triclinic CoTa3N (P-1) | r2SCAN | formation energy relative to the convex hull 57 meV/atom | E_coh per atom 7.35 eV per atom | DOS at the Fermi level 0.67 per eV per atom | unenhanced Sommerfeld coefficient γ 7.90 mJ/(mol K²) | ρ 15.04 g/cm3 | DFT+SOC formation energy -0.675 eV per atom
orthorhombic ScBa2Sb2 (Ibam) | r2SCAN+rVV10 | formation energy relative to the convex hull 40 meV/atom | E_coh per atom 4.02 eV per atom | DOS at the Fermi level 0.29 per eV per atom | unenhanced Sommerfeld coefficient γ 3.45 mJ/(mol K²) | ρ 4.90 g/cm3 | DFT+SOC formation energy -1.171 eV per atom
cubic Co4NiNb (F-43m), in the NbRhCo4 lattice | PBEsol+DMFT | electronic specific heat coefficient C_el/T 77.52 mJ/(mol K²)
orthorhombic Ga4Cu4Sr3 (Immm) | r2SCAN | formation energy relative to the convex hull 55 meV/atom | E_coh per atom 3.25 eV per atom | DOS at the Fermi level 0.52 per eV per atom | unenhanced Sommerfeld coefficient γ 13.4 mJ/(mol K²) | ρ 5.58 g/cm3
hexagonal GaRh2Mg3Y3 (P-62m) | r2SCAN | formation energy relative to the convex hull 66 meV/atom | E_coh per atom 4.04 eV per atom | DOS at the Fermi level 0.56 per eV per atom | unenhanced Sommerfeld coefficient γ 11.88 mJ/(mol K²) | ρ 5.36 g/cm3
monoclinic GeTeSe (C2/m) | r2SCAN+rVV10 | formation energy relative to the convex hull 59 meV/atom | E_coh per atom 3.20 eV per atom | DOS at the Fermi level 0.46 per eV per atom | unenhanced Sommerfeld coefficient γ 3.24 mJ/(mol K²) | ρ 5.33 g/cm3 | DFT+SOC formation energy -0.114 eV per atom; vs observed: GeTeSe (α): density = 5.6 g/cm³
trigonal CsScMo2O8 (cesium scandium molybdate) (P-3m1) | r2SCAN, harmonic, at constant volume | harmonic heat capacity C_V at 298 K (r2SCAN) 228 J/(mol K)
L21 AlZnCu2 (Fm-3m) | r2SCAN | formation energy relative to the convex hull 12 meV/atom | E_coh per atom 3.39 eV per atom | DOS at the Fermi level 0.17 per eV per atom | unenhanced Sommerfeld coefficient γ 1.64 mJ/(mol K²) | ρ 7.21 g/cm3
AlTa3C2 MAX phase | PBEsol+DMFT at 600 K with a fixed double counting | minimum of the magnetic-ion character at the VBM and at the CBM (DMFT, 0 if gapless or if the gap is set by a wide band) 0.00 % | electronic heat capacity coefficient by DMFT 1.128 mJ/(mol K²)
Ca2Co2Si2C (C2/m) | r2SCAN | formation energy relative to the convex hull 60 meV/atom | E_coh per atom 4.77 eV per atom | DOS at the Fermi level 0.39 per eV per atom | unenhanced Sommerfeld coefficient γ 6.37 mJ/(mol K²) | ρ 4.04 g/cm3
alpha-Cu2BaS2 | r2SCAN | C_V,m at 50 K 46.0 J/(mol K) | C_V,m at 100 K 84.5 J/(mol K) | C_V,m at 200 K 111.0 J/(mol K) | C_V,m at 298 K 118.0 J/(mol K) | C_V,m at 600 K 123.0 J/(mol K) | C_V,m at 1000 K 124.0 J/(mol K)
tetragonal FeMn2F8 (I-42m) | r2SCAN+U | formation energy relative to the convex hull 66 meV/atom | DOS at the Fermi level 0.15 per eV per atom | unenhanced Sommerfeld coefficient γ 3.8 mJ/(mol K²) | ρ 4.27 g/cm3